1. LaIr3Ge2 in P6/mmm, pair: Ge Ir: PET-MAD, in a cluster expansion on structures that the potential relaxed and DFT didn't proportion of antisites at 1000 K predicted by a cluster expansion of machine learning interatomic potential energies 0.0 %, chemical ordering energy from a cluster expansion fitted to a machine-learning potential 281 meV atom⁻¹